Hg3AsSe4I [P6_3mc, #186] was studied in r2SCAN+rVV10, where its hole mass (in the ab plane) equals 2.8 m_e and its hole mass (along c) equals 0.69 m_e.
K2Pd(SO4)2 [P-1] was studied in r²SCAN, where its hole mass (at 2° from a) equals 3.1 m_e.
Within r²SCAN, Ba2CaCu2ZnO6 [P4/mmm] is found to have a hole mass (in the ab plane) of 0.32 m_e.
CdYTlCl6 [P-31c, #163] was studied in r2SCAN+rVV10, where its hole mass (in the ab plane) equals 1.9 m_e and its hole mass (along c) equals 0.90 m_e.
Mg2Na2SbP [P4mm, #99] was studied in r²SCAN, where its hole mass (in the ab plane) equals 0.38 m_e and its hole mass (along c) equals 4.5 m_e.
HfTl2O3 [P2_1/m, #11] was studied in r2SCAN+rVV10, where its hole mass (at 2° from the normal to the ab plane) equals 0.47 m_e, its hole mass (along b) equals 1.7 m_e and its hole mass (at 2° from a) equals 3.2 m_e.
CsSb4O6Br [P6/mmm, #191] was studied in r2SCAN+rVV10, where its hole mass (in the ab plane) equals 1.2 m_e and its hole mass (along c) equals 2.0 m_e.
Tb2CuS2O12H4 [P2_1/c, #14] was studied in r²SCAN, where its hole mass (along b) equals 5.1 m_e and its hole mass (along c) equals 12 m_e.
C12H15Cl2CoN4O [P-1, #2] was studied in r2SCAN+rVV10, where its hole mass (along a) equals 17 m_e.
Within r2SCAN+U, MoSrTlF6 [P-31c, #163] is found to have a hole mass (in the ab plane) of 5.9 m_e and a hole mass (along c) of 4.0 m_e.
Within r2SCAN+U, VCaO2 [R-3m, #166] is found to have a hole mass (in the ab plane) of 8.6 m_e and a hole mass (along c) of 22 m_e.
Within r²SCAN, Ba3B2O6 [C2/m, #12] is found to have a hole mass (along b) of 1.3 m_e, a hole mass (at 12° from a) of 3.1 m_e and a hole mass (at 12° from the normal to the ab plane) of 13 m_e.